DFT results

When La2CoSb4 in P-4m2 is calculated with r2SCAN+rVV10, the band center ε_5s − EF of occupied Sb states is -9.17 eV, the Sb 5p orbital occupancy per atom is 3.5 and the band center ε_5p − EF of occupied Sb states is -2.49 eV. We ran r2SCAN on CaPdUSe3 in P2_1/m and found that its band center ε_4p − EF of occupied Se states is -3.46 eV. When In4GeS3 in Pmmn is calculated with r2SCAN+rVV10, the band center ε_4p − EF of occupied Ge states is -3.24 eV, the S 3p orbital occupancy per atom is 4.6 and the band center ε_3p − EF of occupied S states is -4.30 eV. We ran r2SCAN+rVV10 on Cs2TlPbBr6 in P21/c and found that its band center ε_6s − EF of occupied Pb states is -7.14 eV, its Pb 6p orbital occupancy per atom is 1.5, its Br 4p orbital occupancy per atom is 5.5 and its band center ε_4p − EF of occupied Br states is -2.22 eV. When HfCoBC in P4/nmm is calculated with r2SCAN, the band center ε_2p − EF of occupied C states is -4.12 eV. We ran r2SCAN+rVV10 on AgIn12Bi6 in R-3 and found that its band center ε_6s − EF of occupied Bi states is -10.71 eV, its Bi 6p orbital occupancy per atom is 3.2 and its band center ε_6p − EF of occupied Bi states is -2.66 eV. We ran r2SCAN on GdNiP in P6_3/mmc and found that its band center ε_3p − EF of occupied P states is -3.81 eV. When La4GePS2 in P2/m is calculated with r2SCAN+rVV10, the band center ε_4p − EF of occupied Ge states is -1.23 eV, the P 3p orbital occupancy per atom is 3.8, the band center ε_3p − EF of occupied P states is -2.42 eV, the S 3p orbital occupancy per atom is 4.6 and the band center ε_3p − EF of occupied S states is -4.20 eV. When Y4GeTe3 in Cmmm is calculated with r2SCAN+rVV10, the band center ε_5s − EF of occupied Te states is -12.64 eV, the Te 5p orbital occupancy per atom is 4.6 and the band center ε_5p − EF of occupied Te states is -4.31 eV. When Y8As3PS4 in R-3m is calculated with r2SCAN, the band center ε_3p − EF of occupied P states is -3.43 eV, the S 3p orbital occupancy per atom is 4.7 and the band center ε_3p − EF of occupied S states is -5.27 eV. When Sn5SbSe4 in I4/m is calculated with r2SCAN+rVV10, the band center ε_5p − EF of occupied Sb states is -3.03 eV, the Se 4p orbital occupancy per atom is 4.5 and the band center ε_4p − EF of occupied Se states is -3.32 eV. We ran r2SCAN+rVV10 on Ta2VTe2Se4 in P3m1 and found that its band center ε_5p − EF of occupied Te states is -2.74 eV, its Se 4p orbital occupancy per atom is 4.4 and its band center ε_4p − EF of occupied Se states is -3.19 eV. We ran r2SCAN on LaIr4Se8 in R-3m and found that its band center ε_4p − EF of occupied Se states is -3.49 eV.